Calculated properties

ordered Mg0.8Cd0.2Te (space group #156)
functional: DFT (r2SCAN)
remark: signs depend on the cell's orientation
nonlinear optical coefficient d33: -14.6 pm/V
nonlinear optical coefficient d31: 7.54 pm/V
nonlinear optical coefficient d22: -5.78 pm/V

La4GeAsN (space group #63)
functional: r2SCAN+rVV10
magnetization M: 0.16 μB per atom

ordered Zr0.5Ti0.5Si (space group #11)
functional: SevenNet-l3i5 (machine-learned potential)
formation energy: -0.83 eV per atom

Ti-V-Mn-Co compound TiVMnCo (space group #216)
functional: DFT (r2SCAN)
theoretical energy gap: 0.00 eV

ordered Na1.5Li0.5PaS3 (space group #12)
functional: DFT (r2SCAN)
hull distance: 1 meV per atom
E_coh per atom: 4.69 eV per atom
crystallographic density Dx: 4.38 g/cm³
SOC-corrected formation energy: -1.746 eV per atom

La2Ni3AlGe4 (lanthanum nickel aluminum germanide) (space group #21), Ge-site In (In_Ge) (site 1 of 3), substitution level 1/12
functional: DFT-PBEsol
electronic DOS in a window of about ±0.4 eV centered on the Fermi energy: 0.436 states/eV per atom

AuGeTe3 (space group #12)
functional: r2SCAN+rVV10
reflectance at a wavelength of 450 nm: 38 %
reflectance at a wavelength of 550 nm: 40 %
reflectance at a wavelength of 633 nm: 46 %
reflectance at a wavelength of 650 nm: 46 %

Y-Au-Al compound YAuAl2 (space group #63)
functional: DFT (r2SCAN)
remark: metallic, and in good metals electrons carry most of the heat
electronic heat conductivity λe at 300 K by the Wiedemann–Franz–Lorenz law: 35 W/m·K
Pugh's ratio B/G: 1.64
P-wave velocity VP: 5.09 km s⁻¹
shear wave velocity: 2.95 km s⁻¹
average acoustic velocity: 3.27 km s⁻¹
ΘD: 363 K
minimum lattice thermal conductivity: 0.85 W/m·K